First-principles data

With r²SCAN with HSE06 band edges, we obtain for the point defect F_Se in RuMo₂Se₄ [P1̄] (crystallographic site 2i, (x, y, z) = (0.28, 0.79, 0.78)) (remark: further charges may be stable) a zero-phonon line (ZPL) for hole capture at q = 0 of 0.65 eV, a structural relaxation energy after a defect of charge 0 captures a hole of 0.27 eV, an avg. phonon energy (h⁺ capture at q = 0) of 17 meV, a HR factor S, lower limit (h⁺ capture, charge state 0) of 16.1, a classical energy barrier for hole capture by multiphonon emission at charge 0 of 0.13 eV and a luminescence peak if a centre of charge 0 captures a hole radiatively of 0.38 eV.
Calculations on the point defect v_La in lanthanum disilicate (La₂Si₂O₇) [P1] (Wyckoff position 1a (0.06, 0.53, 0.48)) with r²SCAN with HSE06 band edges yield a zero-phonon transition energy for electron capture by the q = -2 defect of 4.20 eV, a lattice relaxation energy for electron capture by the -2 charge state of 1.52 eV, a mean phonon energy of the q → q − 1 electron-capture transition with q = -2 of 66 meV, a lower bound on the HR factor for electron capture at charge -2 of 23.1, a classical CC-diagram barrier to nonradiative electron trapping by a defect of charge -2 of 1.18 eV and an emission peak energy for radiative electron capture in charge state -2 of 2.68 eV.
With r²SCAN with HSE06 band edges, we obtain for F vacancy in MgF2 [Pbcn] a zero-phonon line (ZPL) for hole capture at q = 0 of 7.17 eV, a structural relaxation energy after a defect of charge 0 captures a hole of 2.09 eV, an avg. phonon energy (h⁺ capture at q = 0) of 52 meV, a HR factor S, lower limit (h⁺ capture, charge state 0) of 40.3, a classical energy barrier for hole capture by multiphonon emission at charge 0 of 3.08 eV and a luminescence peak if a centre of charge 0 captures a hole radiatively of 5.08 eV.
With HSE, we obtain for the point defect Mg_Sc in ScAl₇N₈ [Cm] (remark: further charges may be stable) a zero-phonon transition energy for electron capture by the q = 0 defect of 4.48 eV, a lattice relaxation energy for electron capture by the 0 charge state of 0.74 eV, a mean phonon energy of the q → q − 1 electron-capture transition with q = 0 of 74 meV, a lower bound on the HR factor for electron capture at charge 0 of 10.0, a classical CC-diagram barrier to nonradiative electron trapping by a defect of charge 0 of 4.72 eV and an emission peak energy for radiative electron capture in charge state 0 of 3.74 eV.
Calculations on the point defect Hᵢ in MgAl₂TiO₆ [R3] with r²SCAN with HSE06 band edges yield a zero-phonon line (ZPL) for hole capture at q = -1 of 4.13 eV, a structural relaxation energy after a defect of charge -1 captures a hole of 2.09 eV, a luminescence peak if a centre of charge -1 captures a hole radiatively of 2.04 eV and a photoluminescence linewidth at 300 K for recombination of a valence-band hole with the defect in charge state -1 of 1.12 eV.
With r²SCAN with HSE06 band edges, we obtain for the point defect v_Hf in Sr₇Hf(BO₃)₆ [R3̄] (remark: further charges may be stable) a zero-phonon transition energy for electron capture by the q = -3 defect of 3.19 eV, a lattice relaxation energy for electron capture by the -3 charge state of 1.50 eV, a mean phonon energy of the q → q − 1 electron-capture transition with q = -3 of 76 meV, a classical CC-diagram barrier to nonradiative electron trapping by a defect of charge -3 of 0.48 eV, an emission peak energy for radiative electron capture in charge state -3 of 1.69 eV and a spectral width of the emission at T = 300 K (e⁻ capture, initial q = -3) of 0.84 eV.
Calculations on the point defect S_As in Ba₃As₁₄ [P2₁/c] (4e Wyckoff site, (x, y, z) = (0.39, 0.56, 0.82)) with r²SCAN+rVV10 with HSE06 band edges yield a zero-phonon line (ZPL) for hole capture at q = 0 of 0.93 eV, a structural relaxation energy after a defect of charge 0 captures a hole of 0.46 eV, an avg. phonon energy (h⁺ capture at q = 0) of 9 meV, a HR factor S, lower limit (h⁺ capture, charge state 0) of 48.4, a classical energy barrier for hole capture by multiphonon emission at charge 0 of 0.12 eV and a luminescence peak if a centre of charge 0 captures a hole radiatively of 0.47 eV.
Calculations on the point defect v_Mg in magnesium thioaluminate (MgAl₂S₄) [R3̄m] with r²SCAN+rVV10 with HSE06 band edges (remark: further charges may be stable) yield a zero-phonon transition energy for electron capture by the q = -1 defect of 1.59 eV, a lattice relaxation energy for electron capture by the -1 charge state of 0.54 eV, a mean phonon energy of the q → q − 1 electron-capture transition with q = -1 of 42 meV, a lower bound on the HR factor for electron capture at charge -1 of 13.0, a classical CC-diagram barrier to nonradiative electron trapping by a defect of charge -1 of 0.50 eV and an emission peak energy for radiative electron capture in charge state -1 of 1.04 eV.